DFT results

Sr3YTe4 in No. 65 was studied in r²SCAN+rVV10, where its density of states at the Fermi level with spin-orbit coupling equals 0.30 per eV per atom.
Within r²SCAN, SrAu2Sn2 in No. 11 is found to have a density of states at the Fermi level with spin-orbit coupling of 0.40 per eV per atom.
Sc2Pt4InGe in Amm2 was studied in r²SCAN, where its density of states at the Fermi level with spin-orbit coupling equals 0.30 per eV per atom.
Pd7SnBi2P2 in No. 139 was studied in r²SCAN, where its density of states at the Fermi level with spin-orbit coupling equals 0.31 per eV per atom.
Ti5Co4Au in No. 123 was studied in r²SCAN, where its density of states at the Fermi level with spin-orbit coupling equals 0.65 per eV per atom.
ScTaN2 in No. 194 was studied in r²SCAN, where its density of states at the Fermi level with spin-orbit coupling equals 0.006 per eV per atom and its atomization energy per atom with SOC equals 7.14 eV/atom.
Cs2Tl3OsO6 in No. 12 was studied in r²SCAN, where its density of states at the Fermi level with spin-orbit coupling equals 0.20 per eV per atom.
VWRu in No. 129 was studied in r²SCAN, where its density of states at the Fermi level with spin-orbit coupling equals 0.58 per eV per atom and its atomization energy per atom with SOC equals 6.22 eV/atom.
CaPd6Sb in No. 123 was studied in r²SCAN, where its density of states at the Fermi level with spin-orbit coupling equals 0.41 per eV per atom.
TaFe2Pt9 in P4/mmm was studied in r²SCAN, where its density of states at the Fermi level with spin-orbit coupling equals 0.48 per eV per atom and its atomization energy per atom with SOC equals 5.70 eV/atom.
Y2Au in No. 62 was studied in r²SCAN, where its density of states at the Fermi level with spin-orbit coupling equals 0.75 per eV per atom.
K2Pa2PuSe6 in No. 12 was studied in r²SCAN+rVV10, where its density of states at the Fermi level with spin-orbit coupling equals 0.52 per eV per atom.